We ran PBEsol on NiK2F6 (Fm-3m) and found that its conventional cell volume is 524.8 Å³ and its number of atoms in the cell is 36. We ran optB88-vdW on VLiTe2 (P63/mmc) and found that its conventional cell volume (8 atoms) is 174.9 Å³. When Se2SiO6 (P21/c) is calculated with SevenNet-l3i5 (machine-learned potential), the conventional cell volume is 248.2 Å³ and the number of atoms in the cell is 18. We ran PBE on Cs2S (P63/mmc) and found that its conventional cell volume is 241.2 Å³ and its number of atoms in the cell is 6.